Crystal & Symmetry & System & Theory & Remark & Result \\
\hline
Y$_{0.75}$Gd$_{0.25}$VO$_4$ & No. 141 & randomly substituted solid solution & r²SCAN & - & average sphere-integrated spin moment magnitude per Gd atom 6.87 μB \\
barium tungsten nitride Ba$_2$WN$_3$ & No. 2 & - & r²SCAN & - & barium 5p occupation number per atom 6.0; band center ε_5p − E$_{VBM}$ of occupied Ba states -13.32 eV; tungsten 5d occupation number per atom 3.8; band center ε_5d − E$_{VBM}$ of occupied W states -3.92 eV; nitrogen 2p occupation number per atom 4.3; band center ε_2p − E$_{VBM}$ of occupied N states -3.24 eV \\
Ti-Ag compound Ti$_3$Ag$_2$ & No. 139 & - & r²SCAN & - & titanium 3d occupation number per atom 2.9; barycentre of the filled part of the Ti 3d band referenced to the Fermi energy -1.18 eV; silver 4d occupation number per atom 9.7; barycentre of the filled part of the Ag 4d band referenced to the Fermi energy -5.30 eV \\
FeNi3Ga2 & P-3m1 & - & r²SCAN & - & bulk elastic modulus 182 GPa \\
CuAuSe$_3$S & No. 11 & - & r²SCAN & - & electron effective mass m$_e$* at 5° from c 0.17 m0; electron effective mass at 5° from the normal to the bc plane 0.77 m0; electron effective mass along [010] 2.1 m0 \\
Li6CuB4O10 & P-1 & at 300 K & r²SCAN & - & median speed of heat-carrying phonons along the lowest-κ direction 1.7 km s⁻¹; median lifetime of the phonons responsible for heat conduction along the hardest heat-flow direction 2.9 ps \\
Hf3ZrO8 & P-1 & Zr vacancy & r2SCAN with HSE06 band edges & further charges may be stable & emission linewidth at room temperature for electron capture by the -3 charge state 0.75 eV \\
SrZrSeO$_6$ & No. 149 & using the SrZrTeO$_6$ cell parameters & HSE & - & calculated minimum direct energy gap 3.525 eV \\
La3Ge & I4/mmm & on the lattice of La3Sn & GGA-PBEsol & - & average nearest-neighbor distance 3.450 Å; average Ge-site bond length (12 nearest neighbors) 3.496 Å \\
Ba$_5$OS$_4$ & No. 79 & - & r2SCAN+rVV10 and r2SCAN & - & largest longitudinal component of the piezoelectric stress tensor in any direction 0.50 C/m²; highest longitudinal piezoelectric charge constant d 6.0 pC/N; maximum shear piezoelectric charge constant 5.5 pC/N; unsigned hydrostatic piezo coefficient d$_h$ 3.3 pC/N; longitudinal piezoelectric g constant maximised over direction 52.4 mV m/N; max. thickness-mode k² 2.4 % \\
MgAl2O4 & Cmcm & - & r²SCAN & - & root-mean-square displacement of oxygen atoms along a at 298 K 0.061 Å; b-axis RMS displacement of O at 298 K 0.059 Å; rms displacement of O along c at 298 K 0.061 Å \\
promethium terbium holmium nitride Pm$_2$TbHoN$_4$ & No. 10 & - & r²SCAN & - & electron effective mass along [010] 0.15 m0; electron effective mass along an axis tilted 10 degrees from [10$\bar{1}$] 0.16 m0; electron effective mass along an axis tilted 10 degrees from [101] 0.17 m0 \\
ZnTe & P-3m1 & - & r2SCAN+rVV10 & - & average QTAIM charge of Zn 0.58 e; average QTAIM charge of Te -0.58 e \\
Ca$_5$Si$_2$N$_6$ & No. 15 & - & r²SCAN & - & ω$_{max}$ 945 cm⁻¹; highest zone-centre LO frequency 945 cm⁻¹; average phonon frequency ⟨ω⟩ 390 cm⁻¹; Debye temperature Θ$_D$ based on the mean phonon frequency ⟨ω⟩ 748 K; width of the largest phonon bandgap 36 cm⁻¹; ZPVE 72.5 meV per atom \\
Cu$_3$(PO$_4$)$_2$ & No. 14 & - & r²SCAN & - & energy separation to the next valence band of the same spin 0.04 eV \\
Si→Se substitution at the Y$_3$Si$_5$(0001)/Si(111) junction interface & - & areal density 1.3 × 10¹⁴ cm⁻² & r²SCAN & a lone dopant may differ; an idealized interface; this method failed its lab check & electron Schottky barrier height 0.06 eV; p-type SBH 0.72 eV \\
V-Tc-Mn-Ru compound V$_3$Tc$_3$MnRu & No. 166 & - & r2SCAN+rVV10 & - & magnetization M 0.39 Bohr magnetons per atom \\
ScMnB$_3$C & No. 55 & double counting: fixed, bands: r2scan, kelvin: 600 & r2SCAN+DMFT at 600 K with a fixed double counting & - & share of the density of states projected onto magnetic ions at the poorer gap edge in dynamical mean-field theory (0 if there is no gap or a wide band sets it) 0.00 % \\
NaInP$_2$S$_6$ & No. 43 & - & r2SCAN+rVV10 shifted to the HSE06 gap & - & RI (long-wavelength limit) 2.19; high-frequency dielectric constant 4.78; refractive index at 589 nm 2.28; birefringence Δn at long wavelengths 0.156; Δn(589 nm) 0.183; Abbe number V$_d$ 18 \\
K$_2$RbCs$_3$H$_6$ & C2/m & - & r2SCAN+rVV10 & - & distance to the convex hull 16 meV per atom; crystal binding energy relative to isolated atoms 1.87 eV atom⁻¹; density 2.90 g cm⁻³ \\
lead tin sulfide Pb$_2$SnS$_3$ & No. 44 & - & r2SCAN+rVV10 & - & electron effective mass 0.16 m0 \\
NaSn2(PO4)3 & R-3 & - & r²SCAN & - & frequency of the highest polar LO mode 1262 cm⁻¹ \\
Ga2B3N3P2 & I-4m2 & - & GGA-PBEsol & - & density of states within about 0.2 eV of the Fermi energy 0.260 states/eV per atom \\
Mn2GeTaSe6 & P3m1 & - & r2SCAN+rVV10 & the magnetic order is undecided & magnetization M 0.04 Bohr magnetons per atom \\
CaNi2O3(O2) & Pmmn & - & r2SCAN+U & - & electric field gradient V$_{zz}$ at Ca 5.32 ×10²¹ V/m²; Ca-site field-gradient asymmetry parameter 0.75; absolute value of eQV_zz/h at the calcium nucleus 5.25 MHz; maximum calcium nuclear quadrupole resonance (NQR) frequency 1.06 MHz; electric field gradient V$_{zz}$ at Ni 0.97 ×10²¹ V/m²; Ni-site field-gradient asymmetry parameter 0.13 \\
La$_4$Sb$_3$H$_3$ & No. 220 & - & r²SCAN & - & calculated energy band gap 0.20 eV \\
Rb$_{10}$Te$_4$Se & No. 87 & - & r2SCAN+rVV10 & - & distance between the nearest rubidium and selenium atoms 3.51 Å; distance between the nearest rubidium and tellurium atoms 3.64 Å \\
KGdGeS$_4$ & No. 4 & evaluated at temperature T = 600 K & r2SCAN+rVV10 & - & lattice thermal conductivity along the a axis 0.84 W m-1 K-1; κ$_L$ along b 0.67 W m-1 K-1; κ$_{lat}$ (c axis) 0.40 W m-1 K-1 \\
ZnTaO3F & P-1 & - & GW (G0W0 from r2SCAN) & - & calculated energy band gap 6.80 eV \\
strontium gold platinum silicide SrAuPtSi$_2$ & No. 119 & - & HSE & - & bulk elastic modulus 104 GPa \\
Hf$_{0.48}$La$_{0.29}$Al$_{0.23}$O$_{1.74}$ glass & - & - & r2SCAN+rVV10 & a learned potential made the glass & glass-limit thermal conductivity at room temperature from Cahill's formula 0.88 W m-1 K-1; high-temperature k$_{min}$ from the Cahill model 0.97 W m-1 K-1; longitudinal sound velocity 4.84 km s⁻¹; shear wave velocity 2.51 km s⁻¹ \\
P-3m1 CaZn2As2(10-11) on P21/c Ba2Bi2O5(100) & - & - & r2SCAN+rVV10 & - & W$_{sep}$ 0.681 J/m^2; closest atomic contact across the interface 2.22 Å; interface dipole potential step ΔV 0.542 eV \\